Computed values

BaSrLa2Pt8 (space group Immm, No. 71) / r2SCAN / lowest zone-centre optic mode frequency (negative when imaginary) 39.16 cm^-1
V3Ta2WC6 (space group P4mm, No. 99) / PBEsol / lowest zone-centre optic mode frequency (negative when imaginary) 79.57 cm^-1